Calculated properties

tetragonal ScTiMn4 (No. 123) by PBEsol+DMFT -> electronic heat capacity coefficient γ 28.758 mJ/(mol K²)
tetragonal CaRhAl5 (No. 123) by PBEsol+DMFT -> electronic heat capacity coefficient γ 4.998 mJ/(mol K²)
cubic BaSrZrNbO6 (No. 216) by PBEsol+DMFT -> electronic heat capacity coefficient γ 8.79 mJ/(mol K²)
HfCoAs (Pnma), (100) surface, 9.6 Å film by PBEsol+DMFT -> electronic heat capacity coefficient γ 4.374 mJ/(mol K²)
tetragonal Zr2Ti2BiSb (No. 107) by PBEsol+DMFT -> electronic heat capacity coefficient γ 10.578 mJ/(mol K²)
tetragonal titanium(II) telluride (TiTe) (No. 109) by PBEsol+DMFT -> electronic heat capacity coefficient γ 0.926 mJ/(mol K²)
hexagonal ScCo2C (No. 180), under uniaxial strain of -1.2% in the [1-100] direction by PBEsol+DMFT -> electronic heat capacity coefficient γ 9.660 mJ/(mol K²)
cubic VCrFeSi (No. 216) by PBEsol+DMFT -> electronic heat capacity coefficient γ 13.320 mJ/(mol K²)
tetragonal W5Ta4Co (No. 123), using the Nb5Ta4Co cell parameters by PBEsol+DMFT -> electronic heat capacity coefficient γ 48.24 mJ/(mol K²)
rhombohedral Nb6Pd7 (No. 166) by PBEsol+DMFT -> electronic heat capacity coefficient γ 43.73 mJ/(mol K²)
tetragonal Ta2Ni12AlGa (No. 139) by PBEsol+DMFT -> electronic heat capacity coefficient γ 6.43 mJ/(mol K²)
rhombohedral Mo2Si3C5 (No. 160) by PBEsol+DMFT -> electronic heat capacity coefficient γ 7.25 mJ/(mol K²)
tetragonal Ta4Rh (No. 87) by PBEsol+DMFT -> electronic heat capacity coefficient γ 8.530 mJ/(mol K²)
V3Te2Se4 (Cm) by PBEsol+DMFT -> electronic heat capacity coefficient γ 24.840 mJ/(mol K²)
tetragonal HfTiGe2Se8 (No. 82) by PBEsol+DMFT -> electronic heat capacity coefficient γ 5.69 mJ/(mol K²)
orthorhombic Y2Fe4Si3Ge (No. 38), -2.4% isotropic strain within the (001) plane by PBEsol+DMFT -> electronic heat capacity coefficient γ 32.55 mJ/(mol K²)
VCoAs (Pnma), (001) surface, 10.3 Å film by PBEsol+DMFT -> electronic heat capacity coefficient γ 19.596 mJ/(mol K²)
CoNi2Ga (P4/mmm) by PBEsol+DMFT -> electronic heat capacity coefficient γ 77.32 mJ/(mol K²)
tetragonal MoTlOF2 (No. 123), ordered variant in Pmmm by PBEsol+DMFT -> electronic heat capacity coefficient γ 32.505 mJ/(mol K²)
orthorhombic Sr2Ru4Si2AsP (No. 38), under uniaxial strain of -1% in the [010] direction by PBEsol+DMFT -> electronic heat capacity coefficient γ 11.19 mJ/(mol K²)
CaCuO2 (P4/mmm) by PBEsol+DMFT -> electronic heat capacity coefficient γ 3.876 mJ/(mol K²)
monoclinic Ta2RhTe6 (No. 12) by PBEsol+DMFT -> electronic heat capacity coefficient γ 10.368 mJ/(mol K²)
tetragonal Mn2CrSi (No. 139) by PBEsol+DMFT -> electronic heat capacity coefficient γ 48.88 mJ/(mol K²)
tetragonal NiCoSi (No. 129) by PBEsol+DMFT -> electronic heat capacity coefficient γ 10.521 mJ/(mol K²)
monoclinic nickel digermanide (NiGe2) (No. 12) by PBEsol+DMFT -> electronic heat capacity coefficient γ 2.490 mJ/(mol K²)
tetragonal Sc2IrCo (No. 123), P4/mmm ordering, 67% unlike pairs by PBEsol+DMFT -> electronic heat capacity coefficient γ 5.904 mJ/(mol K²)
RhCo4 (I4/mmm) by PBEsol+DMFT -> electronic heat capacity coefficient γ 61.95 mJ/(mol K²)
HfNb3CN3 (P3m1), on the lattice of HfZr3CN3 by PBEsol+DMFT -> electronic heat capacity coefficient γ 7.640 mJ/(mol K²)
YNi3Al2 (Cmmm) by PBEsol+DMFT -> electronic heat capacity coefficient γ 14.280 mJ/(mol K²)
infinite-layer SrCuO2 by PBEsol+DMFT -> electronic heat capacity coefficient γ 2.800 mJ/(mol K²)
hexagonal Sc3CoAl3Ga2 (No. 189) by PBEsol+DMFT -> electronic heat capacity coefficient γ 10.377 mJ/(mol K²)
orthorhombic Cr2FeAl (No. 47) by PBEsol+DMFT -> electronic heat capacity coefficient γ 16.872 mJ/(mol K²)